Simulation summary

Within OFR2, CaNiF6 in R-3 is found to have a cell volume V (hexagonal axes, 24 atoms) of 296.5 Å³.

Within r²SCAN+U, CaFe(SO4)2 in C2/m, No. 12 is found to have a unit cell volume of 305.0 Å³ and a number of atoms in the cell of 24.

Within r²SCAN+SOC, Hf5IrGa2 in I4/mmm, No. 139 is found to have a conventional cell volume of 296.9 Å³ and a number of formula units Z of 2.

Within PBE, GdCuAs2 in P4/nmm is found to have a unit cell volume of 154.0 Å³ and a number of formula units Z of 2.

Within EAM (force field), Ag2CoAu9 in C2/m, No. 12 is found to have a unit cell volume (Z = 2) of 393.1 Å³.

tetragonal SrHfO3 in I4/mcm was studied in PET-MAD-S 1.6+D3(BJ) (machine-learned potential), where its unit cell volume (Z = 4) equals 270.8 Å³.

Within GFN1-xTB (tight binding), RuCo2NiSi8 in Cm is found to have a unit-cell volume (Z = 2) of 352.8 Å³ and a volume per atom of 14.70 Å³.

In4Al3GaO12 in R3, No. 146 was studied in MACE-MPA-0 (machine-learned potential), where its unit cell volume (hexagonal axes) equals 646.8 Å³ and its number of atoms in the cell equals 60.